First-principles data

Calculations on Tl2CdSnTe4 (space group I-42m) with r2SCAN yield a K_0 of 23 GPa.

Calculations on Hf2Zr2Ta2O13 (space group #12) with r2SCAN yield a K_0 of 193 GPa.

With r2SCAN, we obtain for Ba3SrZn2W2O12 (space group R3m) a K_0 of 145 GPa.

Calculations on KLiTlTaSe4 (space group #23) with PET-OMAD-S+D3(BJ) (machine-learned potential) yield a K_0 of 26 GPa.

With r2SCAN, we obtain for Na2PdH2 (space group #139) a K_0 of 30 GPa.

With r2SCAN, we obtain for Hf2ZrN (space group #20) a K_0 of 156 GPa.

Calculations on Mo3Rh (space group #71) with MACE-MPA-0 (machine-learned potential) yield a K_0 of 270 GPa.

With PBEsol, we obtain for Y2GeO4 (space group C2/m) a K_0 of 124 GPa.

With r2SCAN, we obtain for Tb4Co3Ga16 (space group #123) a K_0 of 98 GPa.

Calculations on MoGa2 (space group #180) with PET-OMAD-S (machine-learned potential) yield a K_0 of 109 GPa.

Calculations on Sr2CaPd3Sb4 (space group #115) with r2SCAN+rVV10 yield a K_0 of 70 GPa.

Calculations on Cr6O11 (space group P-1) with r2SCAN+U+rVV10 yield a K_0 of 227 GPa.